Calculations on tetragonal YCuNiGe2 (I-4m2, #119) with DFT-r2SCAN yield a cell volume V of 162.6 Å³ and a number of atoms in the cell of 10.